DFT results

rhombohedral Ca2Pd5Au12 in R-3m by DFT (r2SCAN) -> energy above the convex hull 29 meV/atom, E_coh 3.79 eV per atom, Fermi-level density of states 0.31 per eV per atom, band value of the electronic specific heat coefficient 13.7 mJ/(mol K²), density 13.89 g/cm^3, heat of formation with spin-orbit effects included -0.337 eV per atom
cubic NbFeRhZn in F-43m by DFT (r2SCAN) -> energy above the convex hull 103 meV/atom, E_coh 4.75 eV per atom, Fermi-level density of states 0.54 per eV per atom, band value of the electronic specific heat coefficient 5.12 mJ/(mol K²), density 9.35 g/cm^3
orthorhombic Ta6Mo5Co in Immm by DFT (r2SCAN) -> energy above the convex hull 21 meV/atom, E_coh 6.90 eV per atom, Fermi-level density of states 0.54 per eV per atom, band value of the electronic specific heat coefficient 15.4 mJ/(mol K²), density 13.8 g/cm^3, heat of formation with spin-orbit effects included -0.186 eV per atom
monoclinic Na2PaTi2S6 in C2/m by DFT (r2SCAN) -> energy above the convex hull 22 meV/atom, E_coh 4.92 eV per atom, Fermi-level density of states 0.22 per eV per atom, band value of the electronic specific heat coefficient 5.6 mJ/(mol K²), density 3.94 g/cm^3, heat of formation with spin-orbit effects included -1.689 eV per atom
orthorhombic ordered V7W0.5Mo0.5 in Cmmm by DFT (r2SCAN) -> energy above the convex hull 13 meV/atom, E_coh 4.97 eV per atom, Fermi-level density of states 1.17 per eV per atom, band value of the electronic specific heat coefficient 22.00 mJ/(mol K²), density 7.53 g/cm^3, heat of formation with spin-orbit effects included -0.032 eV per atom
monoclinic GaAl2N2As in P2_1 by DFT (PBEsol) -> lowest ω_opt(Γ) (< 0 if imaginary) 114.7 cm^-1, orientationally averaged electronic relative permittivity ε_r,∞ 8.054, mean coefficient of linear thermal expansion at T = 300 K 4.029 ppm/K, Grüneisen γ(300 K) 0.738, C_p(300 K) 113.82 J/(mol K), third-law entropy at 298.15 K 110.46 J/(mol K)
Co24Al5 in I-43m by DFT (r2SCAN) -> energy above the convex hull 90 meV/atom, E_coh 4.63 eV per atom, Fermi-level density of states 0.82 per eV per atom, band value of the electronic specific heat coefficient 56.3 mJ/(mol K²), density 7.84 g/cm^3
Ag3SnTe3 in R-3 by r2SCAN+rVV10 -> energy above the convex hull 45 meV/atom, E_coh 3.04 eV per atom, Fermi-level density of states 0.25 per eV per atom, band value of the electronic specific heat coefficient 4.13 mJ/(mol K²), density 7.27 g/cm^3, heat of formation with spin-orbit effects included -0.104 eV per atom
TaCo in P4/mmm by PBEsol+DMFT (remark: not the ground state) -> Sommerfeld coefficient 15.150 mJ/(mol K²)
Ni3Sn2 with Pt substituted for 6 of the 12 Ni atoms and Zn for 4 of the 8 Sn atoms by DFT (r2SCAN) (remark: it fails the test of stability) -> (V_compound − V_elements)/V_elements -4.60 %, Δ_fH -0.383 eV/atom, E(compound) − E(competing phases) 0.070 eV/atom
orthorhombic CoO(OH) (cobalt(III) oxyhydroxide) in Pnma by r2SCAN+U, harmonic -> first phononic bandgap edge ratio f_upper/f_lower from r2SCAN+U (1 when there is no gap) 1.51, phonon zero-point energy E_ZP from r2SCAN with a Hubbard U correction 130.1 meV/atom, S_vib (298 K, r2SCAN+U) 36.0 J/(mol K)
cubic Li2Ca in Fd-3m by DFT (r2SCAN) -> energy above the convex hull 0.0 meV/atom, E_coh 1.77 eV per atom, Fermi-level density of states 0.72 per eV per atom, band value of the electronic specific heat coefficient 5.07 mJ/(mol K²), density 1.05 g/cm^3
orthorhombic Ca2LaSe3 in Immm by r2SCAN+rVV10 -> energy above the convex hull 53 meV/atom, E_coh 5.06 eV per atom, Fermi-level density of states 0.34 per eV per atom, band value of the electronic specific heat coefficient 4.74 mJ/(mol K²), density 4.75 g/cm^3
hexagonal RaCrS3 in P6_3/mmc by DFT (r2SCAN) -> energy above the convex hull 55 meV/atom, E_coh 4.18 eV per atom, Fermi-level density of states 0.99 per eV per atom, band value of the electronic specific heat coefficient 11.70 mJ/(mol K²), density 5.39 g/cm^3, heat of formation with spin-orbit effects included -1.421 eV per atom
monoclinic Co4Pt5Ni in P2/m by PBEsol+DMFT -> Sommerfeld coefficient 170.3 mJ/(mol K²)
orthorhombic W3Ru in Immm by PBEsol+DMFT -> Sommerfeld coefficient 9.056 mJ/(mol K²)